cubic Sc2O3 in Ia-3, Mg on Sc's site next to N on O's site by HSE06 (remark: Mg_Sc–N_O(+4) can rearrange into a lower defect; the host may rearrange around Mg_Sc–N_O(+4)) → (4+/3+) level relative to the valence band maximum 0.62 eV, (4+/3+) level's depth below the conduction band minimum 5.08 eV